First-principles data

[DFT (r2SCAN)] BaLa5In4 [P4/mmm]: real permittivity ε′ at 633 nm = -4.8, absorptive part ε2 of the complex permittivity for 633 nm light = 17
[r²SCAN+D3(BJ)] MgHfAs2(11-20) slab [R-3m], 11.4 Å thick: surface IP = 4.41 eV
[DFT (r2SCAN)] Sr2(CN2)F2 [P-3m1] (remark: without LO-TO splitting): top zone-centre optical mode = 2119 cm^-1
[DFT (r2SCAN)] Sc5Ni4Cu [P4/mmm]: scandium 3d density of states at the Fermi energy per eV per scandium atom = 0.61, nickel 3d density of states at the Fermi energy per eV per nickel atom = 0.49, copper 3d density of states at the Fermi energy per eV per copper atom = 0.11
[r²SCAN + SOC] CaGeO3 [C2/c], positive charge carriers (holes): Seebeck coefficient S at T = 900 K and doping concentration 1e+18 cm⁻³ = 795 μV K⁻¹, Seebeck coefficient S at T = 900 K and doping concentration 1e+19 cm⁻³ = 596 μV K⁻¹, Seebeck coefficient S at T = 900 K and doping concentration 1e+20 cm⁻³ = 398 μV K⁻¹, Seebeck coefficient S at T = 900 K and doping concentration 1e+21 cm⁻³ = 201 μV K⁻¹
[optB88-vdW] Ti8NbVCo2 [I4/mmm]: electronic density of states near the Fermi level (within about 0.4 eV) = 1.547 states/eV per atom
[DFT (r2SCAN)] Ba3Fe2PtO9 [P6_3mc]: magnetization M = 0.00 μB per atom
[DFT (r2SCAN)] HfZr2C3 [P-3m1]: % change in a per 1% change in cell volume = 0.34, Δc/c0 in percent at a ΔV/V0 of 1% = 0.33
[DFT (r2SCAN)] La3Ni2RhSn3 [P-62m]: reflectance (λ = 450 nm) = 54 %, reflectance (λ = 550 nm) = 51 %, reflectance (λ = 633 nm) = 54 %, reflectance (λ = 650 nm) = 54 %
[hybrid DFT (HSE06)] Cr2Se3 [P-1]: calculated bandgap Eg for a single spin orientation = 1.88 eV
[r²SCAN+D3(BJ)] ZrPdSi [Pnma], +3% biaxial strain in the (001) plane: elastic strain energy = 27.91 meV/atom, avg. in-plane stress (+ = tension) = 8.746 GPa
[DFT (r2SCAN)] Ni3Pt4Al [I4/mmm]: absolute local spin moment on Pt including SOC = 0.23 Bohr magnetons, total spin magnetic moment with spin-orbit coupling = 3.18 μB per formula unit
[hybrid DFT (HSE06)] Ta4Ir5P5 [I-4], under an applied pressure of 4 GPa: cell length a = 9.109 Å, lattice parameter c = 5.843 Å, theoretical density = 12.60 g/cm³, ⟨dNN⟩ = 2.471 Å, distance from phosphorus to the closest atom in its first coordination shell = 2.455 Å, longest center-to-vertex distance in the P coordination polyhedron = 2.973 Å
[PET-OMAD-S (machine-learned potential)] Ru3Ga [P6_3/mmc]: volume = 13.5 Å³ per atom
[DFT (r2SCAN)] NiAuGa [Cmcm]: formation energy = -0.22 eV/atom
[a learned potential (on structures that it relaxed and DFT didn't)] Si39C41 [P-4m2], ion: Cu, by: interstitial, directions: 1: lowest barrier to long-range interstitial Cu migration from a machine-learned interatomic potential = 2.71 eV